Calculated properties

## WC-type HfS
DFT-r2SCAN results
frequency of the most intense Raman mode above 50 cm⁻¹: 316 cm-1
maximum zone-center phonon frequency without the nonanalytic correction: 316 cm-1